Computed values

- C12H12N2Te2 (space group P-1): r²SCAN+D3(BJ) (remark: doubtful: the cell isn't fully relaxed) volume of the unit cell (Z = 1) 315.3 Å³
- Sr2Zn5Al5 (space group Pmmm): r²SCAN volume of the unit cell (12 atoms) 231.2 Å³